Computed values

Within r2SCAN+rVV10, amorphous Zr₁₈.₂Ta₁₁.₃Ti₁.₉O₆₈.₆ (remark: a learned potential made the glass) is found to have a glass-limit thermal conductivity at 300 K from Cahill's formula of 0.94 W m-1 K-1, a κ_min (Cahill-Pohl, high-T limit) of 1.0 W m-1 K-1, a speed of sound (longitudinal) of 4.99 km s⁻¹ and a shear sound velocity of 2.64 km s⁻¹.
Within r2SCAN+rVV10, amorphous Al₁₆Si₁₃.₇Hf₈.₄O₄₈.₈N₁₃ (remark: a learned potential made the glass) is found to have a glass-limit thermal conductivity at 300 K from Cahill's formula of 1.2 W m-1 K-1, a κ_min (Cahill-Pohl, high-T limit) of 1.4 W m-1 K-1, a speed of sound (longitudinal) of 6.15 km s⁻¹ and a shear sound velocity of 3.44 km s⁻¹.
Within r2SCAN+rVV10, amorphous Hf65La19Ti16 oxide (remark: a learned potential made the glass) is found to have a glass-limit thermal conductivity at 300 K from Cahill's formula of 0.89 W m-1 K-1, a κ_min (Cahill-Pohl, high-T limit) of 0.98 W m-1 K-1, a speed of sound (longitudinal) of 4.72 km s⁻¹ and a shear sound velocity of 2.49 km s⁻¹.
Within r2SCAN+rVV10, amorphous Zr₂₀Hf₁₄Ba₃O₄₇.₃N₁₅.₈ (remark: a learned potential made the glass) is found to have a glass-limit thermal conductivity at 300 K from Cahill's formula of 0.92 W m-1 K-1, a κ_min (Cahill-Pohl, high-T limit) of 1.0 W m-1 K-1, a speed of sound (longitudinal) of 5.18 km s⁻¹ and a shear sound velocity of 2.65 km s⁻¹.
amorphous Ge35Sb32S33 was studied in r2SCAN+rVV10 (remark: a learned potential made the glass; its conductivities tend to be high), where its glass-limit thermal conductivity at 300 K from Cahill's formula equals 0.40 W m-1 K-1, its κ_min (Cahill-Pohl, high-T limit) equals 0.41 W m-1 K-1, its speed of sound (longitudinal) equals 3.12 km s⁻¹ and its shear sound velocity equals 1.76 km s⁻¹.
amorphous Zn₂₃Si₁₂.₃Sn₅.₇O₅₉ was studied in r2SCAN+rVV10 (remark: a learned potential made the glass), where its glass-limit thermal conductivity at 300 K from Cahill's formula equals 0.95 W m-1 K-1, its κ_min (Cahill-Pohl, high-T limit) equals 1.1 W m-1 K-1, its speed of sound (longitudinal) equals 5.05 km s⁻¹ and its shear sound velocity equals 2.61 km s⁻¹.
Within r2SCAN+rVV10, amorphous Si:H (21 at.% H, mass density 2.302 g cm⁻³) (remark: a learned potential made the glass) is found to have a glass-limit thermal conductivity at 300 K from Cahill's formula of 1.1 W m-1 K-1, a κ_min (Cahill-Pohl, high-T limit) of 1.4 W m-1 K-1, a speed of sound (longitudinal) of 7.53 km s⁻¹ and a shear sound velocity of 4.23 km s⁻¹.
Within r2SCAN+rVV10, amorphous arsenic-tellurium-selenium-sulfur (17 at.% As, 13 at.% Te, 58 at.% Se and 12 at.% S) (remark: a learned potential made the glass; its conductivities tend to be high) is found to have a glass-limit thermal conductivity at 300 K from Cahill's formula of 0.25 W m-1 K-1, a κ_min (Cahill-Pohl, high-T limit) of 0.25 W m-1 K-1, a speed of sound (longitudinal) of 2.10 km s⁻¹ and a shear sound velocity of 1.12 km s⁻¹.
amorphous germanium-silicon-antimony-tellurium (24 at.% Ge, 16 at.% Si, 15 at.% Sb and 45 at.% Te) was studied in r2SCAN+rVV10 (remark: a learned potential made the glass; its conductivities tend to be high), where its glass-limit thermal conductivity at 300 K from Cahill's formula equals 0.31 W m-1 K-1, its κ_min (Cahill-Pohl, high-T limit) equals 0.31 W m-1 K-1, its speed of sound (longitudinal) equals 2.66 km s⁻¹ and its shear sound velocity equals 1.47 km s⁻¹.
amorphous Si52Al34La14 oxynitride with 10% N was studied in r2SCAN+rVV10 (remark: a learned potential made the glass), where its glass-limit thermal conductivity at 300 K from Cahill's formula equals 1.1 W m-1 K-1, its κ_min (Cahill-Pohl, high-T limit) equals 1.2 W m-1 K-1, its speed of sound (longitudinal) equals 5.97 km s⁻¹ and its shear sound velocity equals 3.29 km s⁻¹.
amorphous indium-germanium-antimony-selenium (10 at.% In, 21 at.% Ge, 29 at.% Sb and 40 at.% Se) was studied in r2SCAN+rVV10 (remark: a learned potential made the glass; its conductivities tend to be high), where its glass-limit thermal conductivity at 300 K from Cahill's formula equals 0.33 W m-1 K-1, its κ_min (Cahill-Pohl, high-T limit) equals 0.34 W m-1 K-1, its speed of sound (longitudinal) equals 2.73 km s⁻¹ and its shear sound velocity equals 1.49 km s⁻¹.
Within r2SCAN+rVV10, amorphous Y/Zr-doped Ta₂O₅ (14 cation % Y and 6 cation % Zr) (remark: a learned potential made the glass) is found to have a glass-limit thermal conductivity at 300 K from Cahill's formula of 0.75 W m-1 K-1, a κ_min (Cahill-Pohl, high-T limit) of 0.80 W m-1 K-1, a speed of sound (longitudinal) of 3.91 km s⁻¹ and a shear sound velocity of 2.23 km s⁻¹.
Within r2SCAN+rVV10, amorphous Hf₃₂.₅Si₃.₂O₅₀.₂N₁₄.₁ (remark: a learned potential made the glass) is found to have a glass-limit thermal conductivity at 300 K from Cahill's formula of 0.90 W m-1 K-1, a κ_min (Cahill-Pohl, high-T limit) of 1.0 W m-1 K-1, a speed of sound (longitudinal) of 4.72 km s⁻¹ and a shear sound velocity of 2.48 km s⁻¹.
Within r2SCAN+rVV10, amorphous Si-doped Ta₂O₅ (5 cation % Si) (remark: a learned potential made the glass) is found to have a glass-limit thermal conductivity at 300 K from Cahill's formula of 0.74 W m-1 K-1, a κ_min (Cahill-Pohl, high-T limit) of 0.79 W m-1 K-1, a speed of sound (longitudinal) of 3.86 km s⁻¹ and a shear sound velocity of 2.22 km s⁻¹.
amorphous carbon (mass density 2.484 g cm⁻³) was studied in r2SCAN+rVV10 (remark: a learned potential made the glass), where its glass-limit thermal conductivity at 300 K from Cahill's formula equals 1.8 W m-1 K-1, its κ_min (Cahill-Pohl, high-T limit) equals 3.9 W m-1 K-1, its speed of sound (longitudinal) equals 13.1 km s⁻¹ and its shear sound velocity equals 7.56 km s⁻¹.
Within r2SCAN+rVV10, amorphous SiB₁.₉₀₉N₁.₆₃₆ (mass density 2.821 g cm⁻³) (remark: a learned potential made the glass) is found to have a glass-limit thermal conductivity at 300 K from Cahill's formula of 1.7 W m-1 K-1, a κ_min (Cahill-Pohl, high-T limit) of 2.9 W m-1 K-1, a speed of sound (longitudinal) of 10.6 km s⁻¹ and a shear sound velocity of 6.19 km s⁻¹.
Within r2SCAN+rVV10, amorphous Sb13Ge5Te76S6 (remark: a learned potential made the glass; its conductivities tend to be high) is found to have a glass-limit thermal conductivity at 300 K from Cahill's formula of 0.24 W m-1 K-1, a κ_min (Cahill-Pohl, high-T limit) of 0.24 W m-1 K-1, a speed of sound (longitudinal) of 2.23 km s⁻¹ and a shear sound velocity of 1.24 km s⁻¹.
Within r2SCAN+rVV10, amorphous germanium-tellurium-selenium (34 at.% Ge, 35 at.% Te and 31 at.% Se) (remark: a learned potential made the glass; its conductivities tend to be high) is found to have a glass-limit thermal conductivity at 300 K from Cahill's formula of 0.27 W m-1 K-1, a κ_min (Cahill-Pohl, high-T limit) of 0.27 W m-1 K-1, a speed of sound (longitudinal) of 2.30 km s⁻¹ and a shear sound velocity of 1.27 km s⁻¹.
Within r2SCAN+rVV10, amorphous ITZO (In:Sn:Zn = 72:22:6) (remark: a learned potential made the glass) is found to have a glass-limit thermal conductivity at 300 K from Cahill's formula of 0.90 W m-1 K-1, a κ_min (Cahill-Pohl, high-T limit) of 1.0 W m-1 K-1, a speed of sound (longitudinal) of 5.02 km s⁻¹ and a shear sound velocity of 2.51 km s⁻¹.
Within r2SCAN+rVV10, amorphous Zr55Hf21Ba17Sc7 oxide (remark: a learned potential made the glass) is found to have a glass-limit thermal conductivity at 300 K from Cahill's formula of 0.88 W m-1 K-1, a κ_min (Cahill-Pohl, high-T limit) of 0.98 W m-1 K-1, a speed of sound (longitudinal) of 5.00 km s⁻¹ and a shear sound velocity of 2.61 km s⁻¹.
amorphous In28Zn28Ga26Al18 oxide was studied in r2SCAN+rVV10 (remark: a learned potential made the glass), where its glass-limit thermal conductivity at 300 K from Cahill's formula equals 1.0 W m-1 K-1, its κ_min (Cahill-Pohl, high-T limit) equals 1.1 W m-1 K-1, its speed of sound (longitudinal) equals 5.38 km s⁻¹ and its shear sound velocity equals 2.77 km s⁻¹.
Within r2SCAN+rVV10, amorphous Si62Al20B12P6 oxide (remark: a learned potential made the glass) is found to have a glass-limit thermal conductivity at 300 K from Cahill's formula of 1.1 W m-1 K-1, a κ_min (Cahill-Pohl, high-T limit) of 1.2 W m-1 K-1, a speed of sound (longitudinal) of 5.96 km s⁻¹ and a shear sound velocity of 3.48 km s⁻¹.
amorphous germanium-arsenic-tellurium (10 at.% Ge, 13 at.% As and 77 at.% Te) was studied in r2SCAN+rVV10 (remark: a learned potential made the glass; its conductivities tend to be high), where its glass-limit thermal conductivity at 300 K from Cahill's formula equals 0.23 W m-1 K-1, its κ_min (Cahill-Pohl, high-T limit) equals 0.23 W m-1 K-1, its speed of sound (longitudinal) equals 2.15 km s⁻¹ and its shear sound velocity equals 1.15 km s⁻¹.
Within r2SCAN+rVV10, amorphous Si₃₁.₆Al₁₀.₅O₁₅.₆N₄₂.₂ (remark: a learned potential made the glass) is found to have a glass-limit thermal conductivity at 300 K from Cahill's formula of 1.5 W m-1 K-1, a κ_min (Cahill-Pohl, high-T limit) of 2.2 W m-1 K-1, a speed of sound (longitudinal) of 9.33 km s⁻¹ and a shear sound velocity of 5.29 km s⁻¹.
amorphous Si₂₁.₃Al₁₈.₉O₃₇.₇N₂₂.₁ was studied in r2SCAN+rVV10 (remark: a learned potential made the glass), where its glass-limit thermal conductivity at 300 K from Cahill's formula equals 1.4 W m-1 K-1, its κ_min (Cahill-Pohl, high-T limit) equals 1.9 W m-1 K-1, its speed of sound (longitudinal) equals 8.14 km s⁻¹ and its shear sound velocity equals 4.70 km s⁻¹.
amorphous Al₁₆.₆Si₁₂.₉Ti₄.₈Ba₂.₆O₆₃ was studied in r2SCAN+rVV10 (remark: a learned potential made the glass), where its glass-limit thermal conductivity at 300 K from Cahill's formula equals 1.1 W m-1 K-1, its κ_min (Cahill-Pohl, high-T limit) equals 1.2 W m-1 K-1, its speed of sound (longitudinal) equals 5.68 km s⁻¹ and its shear sound velocity equals 3.20 km s⁻¹.
Within r2SCAN+rVV10, amorphous Si₀.₂₂₁B₀.₁₄₇C₀.₆₃₂:H (32 at.% H, mass density 2.327 g cm⁻³) (remark: a learned potential made the glass) is found to have a glass-limit thermal conductivity at 300 K from Cahill's formula of 1.8 W m-1 K-1, a κ_min (Cahill-Pohl, high-T limit) of 3.1 W m-1 K-1, a speed of sound (longitudinal) of 10.1 km s⁻¹ and a shear sound velocity of 5.78 km s⁻¹.
amorphous germanium-tellurium-sulfur (19 at.% Ge, 42 at.% Te and 39 at.% S) was studied in r2SCAN+rVV10 (remark: a learned potential made the glass; the alloy has partly unmixed; its conductivities tend to be high), where its glass-limit thermal conductivity at 300 K from Cahill's formula equals 0.27 W m-1 K-1, its κ_min (Cahill-Pohl, high-T limit) equals 0.28 W m-1 K-1, its speed of sound (longitudinal) equals 2.36 km s⁻¹ and its shear sound velocity equals 1.30 km s⁻¹.
Within r2SCAN+rVV10, amorphous Al₂₇.₆Hf₄.₆Zr₃.₅Y₂.₇O₆₁.₆ (remark: a learned potential made the glass) is found to have a glass-limit thermal conductivity at 300 K from Cahill's formula of 1.2 W m-1 K-1, a κ_min (Cahill-Pohl, high-T limit) of 1.5 W m-1 K-1, a speed of sound (longitudinal) of 6.56 km s⁻¹ and a shear sound velocity of 3.53 km s⁻¹.
Within r2SCAN+rVV10, amorphous Hf₂₅.₅Y₉.₄O₆₅.₁ (remark: a learned potential made the glass) is found to have a glass-limit thermal conductivity at 300 K from Cahill's formula of 0.90 W m-1 K-1, a κ_min (Cahill-Pohl, high-T limit) of 1.0 W m-1 K-1, a speed of sound (longitudinal) of 4.84 km s⁻¹ and a shear sound velocity of 2.52 km s⁻¹.
Within r2SCAN+rVV10, amorphous Ta₁₇.₆Nb₈.₈Y₂.₉O₇₀.₆ (remark: a learned potential made the glass) is found to have a glass-limit thermal conductivity at 300 K from Cahill's formula of 0.74 W m-1 K-1, a κ_min (Cahill-Pohl, high-T limit) of 0.79 W m-1 K-1, a speed of sound (longitudinal) of 3.99 km s⁻¹ and a shear sound velocity of 2.17 km s⁻¹.
amorphous B:H (41 at.% H, mass density 1.820 g cm⁻³) was studied in r2SCAN+rVV10 (remark: a learned potential made the glass; the glass is under strong stress), where its glass-limit thermal conductivity at 300 K from Cahill's formula equals 2.0 W m-1 K-1, its κ_min (Cahill-Pohl, high-T limit) equals 3.7 W m-1 K-1, its speed of sound (longitudinal) equals 10.5 km s⁻¹ and its shear sound velocity equals 5.97 km s⁻¹.